AuNi2Fe (space group Pmmm, No. 47) | r²SCAN | local magnetic moment on Fe: 3.19 μB | local magnetic moment on Ni: 0.78 μB